DFT results

According to r²SCAN-L, hexagonal NpP [#187] (remark: another spin order may be lower) has a magnetic moment of 3.98 μB/formula unit.